1. rhombohedral ScRh(BO3)2 [R-3]: r²SCAN, quasi-harmonic to first order, at constant pressure, with the electrons' part, if any constant-pressure heat capacity C_p at 300 K computed with the r2SCAN functional 153 J/(mol K)
2. monoclinic GdCoC2 [Cc]: PBEsol+DMFT (remark: doubtful: the k-mesh, or the interpolation on it, may be too coarse) electronic specific heat coefficient 3.084 mJ/(mol K²)